Crystal & Symmetry & Functional & Unit-cell volume (4 atoms) [Å³] \\
\hline
MoCl3 & Pm-3m & SevenNet-0 (machine-learned potential) & 129.3 \\